Simulation summary

We ran r2SCAN on FeNi5Pt2 in Pbam and found that its ρλ along the worst axis is 11.0 ×10⁻¹⁶ Ω m² and its spin polarization of the current is 70 %.

We ran PBEsol on Ca2HgNBi in P4/mmm and found that its average volume per atom is 21.7 Å^3/atom.

We ran r2SCAN on Ga4RhRu3 in Pmmm and found that its Drude plasma frequency is 5.96 eV, its rms band velocity at the Fermi level is 4.87 ×10⁵ m/s, its interconnect figure of merit ρλ is 8.77 ×10⁻¹⁶ Ω m², its min. plasma freq. is 5.10 eV, its ωp,max is 6.50 eV and its best-axis ρλ is 6.36 ×10⁻¹⁶ Ω m².

We ran r2SCAN on CrCa3N3 in Cmcm and found that its √⟨u_a²⟩ of N at 298 K is 0.081 angstrom, its rms displacement u_rms of N along [010] at T = 298 K is 0.084 angstrom and its root-mean-square displacement of nitrogen along the c axis at 298 K is 0.088 angstrom.